Computed values

hybrid DFT (HSE06) gives Mo2Si (space group No. 140) a unit cell volume (12 atoms) of 170.7 Å³ and a volume per atom of 14.22 Å³.
r²SCAN+rVV10 predicts that Cu2As2Se5 (space group C2/m) has a volume of the conventional unit cell of 415.1 Å³, a number of atoms in the cell of 18 and a volume per atom of 23.06 Å³.
DFT (r2SCAN) predicts that Cr5Si (space group No. 65) has a unit-cell volume (12 atoms) of 147.2 Å³.
DFT (r2SCAN) predicts that Li4Nd3Ge4 (space group Immm) has a cell volume (22 atoms) of 445.9 Å³.
DFT (r2SCAN) gives NaCuTiO3 (space group No. 62) a volume of the unit cell (24 atoms) of 294.5 Å³ and a volume per atom of 12.27 Å³.
DFT-PBEsol gives Na2TiMoO6 (space group No. 146) a volume of the unit cell (hexagonal axes) of 337.3 Å³, a number of formula units Z of 3 and a volume per atom of 11.24 Å³.
DFT (LDA) predicts that Sb4Te3 (space group No. 166) has a cell volume (hexagonal axes, Z = 3) of 635.7 Å³.
DFT-PBEsol predicts that Mn2Fe2Co (space group No. 166) has a unit-cell volume (hexagonal axes, 15 atoms) of 151.0 Å³.